With r²SCAN-L, we obtain for PdSn2 (Fm-3m) a conventional cell volume (12 atoms) of 279.5 Å³.
Calculations on AlBAs₂ (P-4m2, #115) with PET-OMat-S (machine-learned potential) yield a conventional cell volume of 74.28 Å³ and a number of formula units Z of 1.
With r2SCAN, we obtain for Y2PdGa (Fm-3m) a conventional cell volume (Z = 4) of 356.1 Å³.
With RPBE, we obtain for Sc2PtPdBi2 (R3m) a conventional cell volume (hexagonal axes, 18 atoms) of 426.1 Å³.
Calculations on Pd2Sn2S15 (P1) with r²SCAN+rVV10 yield a conventional cell volume of 451.8 Å³ and a number of atoms in the cell of 19.
With r²SCAN+D3(BJ), we obtain for Rb₂P₅N (Fmmm, #69) a conventional cell volume (Z = 4) of 985.7 Å³ and a volume per atom of 30.80 Å³.
With LDA, we obtain for kesterite-type ZnCu₂GeTe₄ a conventional cell volume (Z = 2) of 420.0 Å³ and a volume per atom of 26.25 Å³.
Calculations on AlLa₂O₃N (I4mm, #107) with r²SCAN+D4 yield a conventional cell volume of 180.2 Å³, a number of atoms in the cell of 14 and a volume per atom of 12.87 Å³.
Calculations on V₂Cs₃Cl₉ (P-3m1, #164) with r²SCAN+rVV10 yield a conventional cell volume (14 atoms) of 383.6 Å³.
Calculations on ScAgMgSe₃ (Cm, #8) with PBEsol yield a conventional cell volume (12 atoms) of 318.4 Å³.
Calculations on Al₄NiSc (P2₁/m, #11) with r²SCAN+rVV10 yield a conventional cell volume (12 atoms) of 191.1 Å³.
With LDA, we obtain for Si₂GeSn (P3m1, #156) a conventional cell volume of 185.3 Å³ and a number of formula units Z of 2.
Calculations on Pb2ZrNbO6 (P4/m) with MACE-MPA-0 (machine-learned potential) yield a conventional cell volume of 142.4 Å³, a number of formula units Z of 1 and a volume per atom of 14.24 Å³.
Calculations on In₂AlPdRh₂Zr₃ (Amm2, #38) with r2SCAN yield a conventional cell volume of 333.1 Å³ and a number of atoms in the cell of 18.
Calculations on Sr2PdPt3Bi4 (P-4m2) with r²SCAN+rVV10 yield a conventional cell volume (10 atoms) of 252.6 Å³ and a volume per atom of 25.26 Å³.
With HSE06, we obtain for CdZnSeTe (R3m, #160) a conventional cell volume (hexagonal axes, 12 atoms) of 348.0 Å³.
With CHGNet 0.3.0 (machine-learned potential), we obtain for TaB (tantalum monoboride) (Cmcm, #63) a conventional cell volume (Z = 4) of 91.08 Å³.
With PBEsol, we obtain for Ga₂Mo₃ZrC₂ (P3m1, #156) a conventional cell volume (Z = 1) of 110.2 Å³ and a volume per atom of 13.77 Å³.
With HSE06, we obtain for Al₃NiRu₂ (Cmmm, #65) a conventional cell volume (12 atoms) of 152.3 Å³.
Calculations on NiPt₂IrSi₄ (Pm, #6) with MACE-MPA-0 (machine-learned potential) yield a conventional cell volume (8 atoms) of 114.6 Å³.
With r2SCAN, we obtain for MoHf₃N₄ (Pm-3m, #221) a conventional cell volume (Z = 1) of 90.64 Å³.
Calculations on GaK₃S₃ (P2₁/c, #14) with r2SCAN yield a conventional cell volume of 807.2 Å³ and a number of formula units Z of 4.
With PBEsol, we obtain for InNi₂CoSb (P-6m2, #187) a conventional cell volume of 75.40 Å³, a number of formula units Z of 1 and a volume per atom of 15.08 Å³.
With r²SCAN+rVV10, we obtain for C36H34N2 (P-1) a conventional cell volume (72 atoms) of 650.9 Å³ and a volume per atom of 9.040 Å³.
Calculations on Y₃PTe₂ (P-3m1, #164) with PET-OMat-S (machine-learned potential) yield a conventional cell volume (6 atoms) of 162.2 Å³.
Calculations on Zn₄HgS₂Se₃ (R3m, #160) with PBEsol yield a conventional cell volume (hexagonal axes, 30 atoms) of 667.6 Å³.
Calculations on Ca₃RuC₄N₄ (P-1, #2) with LDA yield a conventional cell volume of 170.8 Å³ and a number of formula units Z of 1.
With PBEsol, we obtain for AgCs₃Ge₄ (Pmmn, #59) a conventional cell volume (16 atoms) of 567.1 Å³.
With HSE06+D3, we obtain for pyrite-type manganese disulfide (remark: D3 may have made this false) a conventional cell volume (12 atoms) of 216.1 Å³.
Calculations on α-tin monoselenide (Pnma, #62) with r2SCAN yield a conventional cell volume (8 atoms) of 226.5 Å³ and a volume per atom of 28.31 Å³.
With HSE06, we obtain for BaTi₅O₁₁ (barium pentatitanate) (P2₁/c, #14) a conventional cell volume of 801.7 Å³ and a number of formula units Z of 4.
With r2SCAN, we obtain for LiLaO2 (P4/nmm) a conventional cell volume (8 atoms) of 115.5 Å³.